r2SCAN gives the (100) surface of Co2VAl [Fm-3m] (ending in 2 Co over VAl) a vacuum work function of 4.19 eV.
r2SCAN predicts that Mg2NbRh5B2 [P4/mbm] has an electronic DOS at the Fermi energy of 0.35 per eV per atom.
In the lab, CeRh3 (Pm-3m) shows a = 4.023 Å (Cu3Au type). RPBE predicts that cubic CeRh$_{3}$ [Pm$\bar{3}$m, cubic] has a lattice parameter along the a axis of 4.089 Å.
r2SCAN gives Sr2LaRh9 [R-3m] a modulus of rigidity (G) of 45.6 GPa, a Young's modulus of 123 GPa, a Poisson's coefficient ν of 0.35, a calculated density of 9.43 g/cc, a bulk modulus B of 137 GPa and a universal anisotropic index of 0.84.
r²SCAN+rVV10 with HSE06 band edges gives a Sn antisite on the Mg site (SnMg) in tetragonal Mg$_{2}$SnSiAs$_{4}$ [I$\bar{4}$, tetragonal] (site 2a: 0 0 0) a zero-phonon line energy E$_{ZPL}$ for capture of a hole by the defect with charge +1 of 1.20 eV, a relaxation energy E$_{rel}$ (hole capture, initial charge +1) of 0.20 eV, an avg. phonon energy (h⁺ capture at q = +1) of 24 meV, a lower-bound Huang-Rhys factor for capture of a hole by the defect with charge +1 of 8.2, a ΔE$_{b}$ (classical, nonradiative hole capture, q = +1) of 1.27 eV and a peak emission energy E$_{em}$ for hole capture at charge +1 (if radiative) of 1.01 eV.
PBEsol gives tetragonal MnCo$_{4}$Pd$_{4}$ [I4/mmm, tetragonal] (cell parameters taken from MnCo$_{4}$Ni$_{4}$) an elastic constant C$_{13}$ of 374.1 GPa, an elastic constant C$_{33}$ of 508.3 GPa, an elastic constant C$_{44}$ of 221.9 GPa, a highest spin magnetic moment among all atomic sites of 2.666 μB, a Hill-averaged Poisson ratio of 0.349 and a polycrystalline P-wave velocity of 6.931 km s⁻¹.
r²SCAN+rVV10 gives R-3m NaErS2(0001) on F-43m GaAs(111)B, fit 3 an ideal work of separation of 0.801 J/m^2, a minimum interfacial distance of 2.29 Å and a potential step due to the interface dipole of -2.69 eV.
r²SCAN+rVV10 with HSE06 band edges gives Fm$\bar{3}$m LiBr(100)/I4/mcm Ba$_{3}$TiS$_{5}$(001) a VBO (LiBr − Ba$_{3}$TiS$_{5}$) of -3.05 eV and a CBO (LiBr − Ba$_{3}$TiS$_{5}$) of 0.88 eV.
r2SCAN gives Ba2WO3F4 [Cc] an elastic stiffness constant C$_{11}$ of 97.9 GPa, an elastic stiffness constant C$_{12}$ of 45.9 GPa, an elastic stiffness constant C$_{13}$ of 50.7 GPa, an elastic stiffness constant C$_{22}$ of 94.8 GPa, an elastic stiffness constant C$_{23}$ of 48.1 GPa and an elastic stiffness constant C$_{33}$ of 122 GPa.
r2SCAN predicts that CaZnO2 [Pna21] has an elastic stiffness constant C$_{11}$ of 145 GPa, an elastic stiffness constant C$_{12}$ of 117 GPa, an elastic stiffness constant C$_{13}$ of 85.7 GPa, an elastic stiffness constant C$_{22}$ of 148 GPa, an elastic stiffness constant C$_{23}$ of 98.9 GPa and an elastic stiffness constant C$_{33}$ of 78.5 GPa.
r2SCAN predicts that hexagonal Er$_{3}$CuSnS$_{7}$ [P6$_{3}$, hexagonal] has a modulus of rigidity (G) of 31.7 GPa, a Young's modulus of 82.1 GPa, a Poisson's coefficient ν of 0.30, a calculated density of 6.02 g/cc, a bulk modulus B of 66.8 GPa and a universal anisotropic index of 0.16.
r²SCAN+D3(BJ) gives trigonal Ta$_{2}$CrS$_{6}$ [P$\bar{3}$1m, trigonal] a D(E) averaged from about 0.4 eV below to about 0.4 eV above E$_{F}$ of 0.337 states/eV per atom, a degree of spin polarisation around E$_{F}$ of -44.34 %, a highest spin magnetic moment among all atomic sites of 2.694 μB and a TaS$_{2}$–CrS$_{2}$ mixing energy (P$\bar{3}$m1 endmembers as reference) of -158.4 meV/atom.
r2SCAN predicts that CuAg2Au9 [P4/mmm] has a wavelength of the reflectance dip of 430 nm and a R$_{min}$ at the reflectivity dip of 41 %.
r²SCAN shifted to the HSE06 gap predicts that Ra2ScPuO6 [Fm-3m] has a long-wavelength refractive index of 2.08, an ε$_{∞}$ of 4.33, a RI at 589 nm of 2.13, a reciprocal dispersive power of 24, a threshold energy for direct absorption of 1 per micrometer of 2.86 eV and a theoretical blueshift of the absorption onset from the bandgap of 0.03 eV.
r2SCAN predicts that orthorhombic Ni$_{3}$Cu$_{3}$Al$_{2}$ [Pmmm, orthorhombic] has a CIELAB lightness of 80, an a* value of 3, a CIE 1976 b* coordinate of 3 and a CIELAB chroma of 5.
r2SCAN predicts that Ca2Pd6Ge [R-3m] has an electronic DOS at the Fermi energy of 0.22 per eV per atom.
r²SCAN+U gives cubic K$_{4}$PdPu$_{3}$O$_{12}$ [Im$\bar{3}$m, cubic] a mean atomic volume of 14.8 Å³ per atom.
r2SCAN gives ScRu2Sn2 [Pmmn] a ratio of absorption cross-section to particle volume for a small sphere suspended in water at wavelengths of 400 to 700 nm of 16 μm²/μm³ and a ratio of absorption cross-section to particle volume for a small sphere suspended in water at wavelengths of 700 to 1350 nm of 6.8 μm²/μm³.
r²SCAN+U gives monoclinic SrFe(TeO$_{3}$)$_{2}$ [C2/c, monoclinic] an energy above hull (E$_{hull}$) of 172 meV/atom, a calculated density of 4.48 g/cc and a formation energy per atom including spin-orbit coupling of -1.625 eV atom⁻¹.
r²SCAN+U predicts that orthorhombic Ca$_{2}$FeO$_{4}$ [Cmce, orthorhombic] has a calculated density of 3.98 g/cc.
r²SCAN+rVV10 gives a Zn dopant on a Bi site (ZnBi) in rhombohedral double perovskite Ba$_{2}$BiTaO$_{6}$ (1 out of 4) (remark: doubtful) a total magnetic moment per cell of 0.341 μB and a highest spin magnetic moment among all atomic sites of 0.018 μB.
r²SCAN+rVV10 gives monoclinic AuBS$_{2}$ [C2/c, monoclinic] a number of electrons in occupied 5d states per Au atom of 9.6, a normalized first moment of the occupied Au 5d projected density of states about the VBM of -3.52 eV, a number of electrons in occupied 2p states per B atom of 2.3, a number of electrons in occupied 3p states per S atom of 4.3 and a normalized first moment of the occupied S 3p projected density of states about the VBM of -4.33 eV.
r²SCAN with HSE06 band edges predicts that Li on Mg's site in CaMg3GeN4 [Cm] (site 2a at 0.79 0 0.15) (remark: further charges may be stable) has a number of unpaired electrons in the 0 charge state of 1 and a number of unpaired electrons in the -1 charge state of 0.00.
r²SCAN+U gives double perovskite Ba$_{2}$NiMoO$_{6}$ a mean Bader charge on barium atoms of 1.60 e, a mean Bader charge on nickel atoms of 1.37 e, a mean Bader charge on molybdenum atoms of 2.85 e and a mean Bader charge on oxygen atoms of -1.24 e.